First-principles data

compound	space group	functional	result
Mn3NiP2	Pmc21	DFT-r2SCAN	average Bader volume of Mn 10.6 Å³; average Bader volume of Ni 11.2 Å³; average Bader volume of P 16.4 Å³
CaY$_{2}$	Cmcm, no. 63	DFT-r2SCAN	average Bader volume of Ca 20.9 Å³; average Bader volume of Y 43.6 Å³
CsHF$_{3}$	P2$_{1}$/c, no. 14	DFT-r2SCAN	average Bader volume of Cs 36.7 Å³; average Bader volume of H 0.9 Å³; average Bader volume of F 17.0 Å³
TaRuP	Pnma, no. 62	DFT-r2SCAN	average Bader volume of Ta 13.1 Å³; average Bader volume of Ru 14.7 Å³; average Bader volume of P 14.1 Å³
MgZn$_{2}$As$_{2}$	P$\bar{3}$m1, no. 164	DFT-r2SCAN	average Bader volume of Mg 6.6 Å³; average Bader volume of Zn 14.3 Å³; average Bader volume of As 29.9 Å³
PbSnO$_{3}$	Fd$\bar{3}$m, no. 227	DFT-r2SCAN	average Bader volume of Pb 24.0 Å³; average Bader volume of Sn 10.0 Å³; average Bader volume of O 13.6 Å³
C9H12N4O2S	C2/m	r2SCAN+rVV10	average Bader volume of C 8.1 Å³; average Bader volume of H 6.0 Å³; average Bader volume of O 16.2 Å³; average Bader volume of N 14.1 Å³; average Bader volume of S 32.1 Å³
C$_{13}$H$_{14}$N$_{6}$O$_{2}$	P$\bar{1}$, no. 2	r2SCAN+rVV10	average Bader volume of C 8.8 Å³; average Bader volume of H 6.0 Å³; average Bader volume of O 15.7 Å³; average Bader volume of N 13.7 Å³
BaInN	C2/m	r2SCAN+rVV10	average Bader volume of Ba 28.9 Å³; average Bader volume of In 34.3 Å³; average Bader volume of N 16.4 Å³
In$_{3}$Te$_{4}$	R$\bar{3}$m, no. 166	r2SCAN+rVV10	average Bader volume of In 21.1 Å³; average Bader volume of Te 38.4 Å³
HfInH	P$\bar{6}$m2, no. 187	DFT-r2SCAN	average Bader volume of Hf 15.4 Å³; average Bader volume of In 25.8 Å³; average Bader volume of H 6.0 Å³
Mg$_{2}$Pd$_{5}$GeSi$_{2}$	P4/mbm, no. 127	DFT-r2SCAN	average Bader volume of Mg 6.1 Å³; average Bader volume of Pd 20.5 Å³; average Bader volume of Ge 16.1 Å³; average Bader volume of Si 13.0 Å³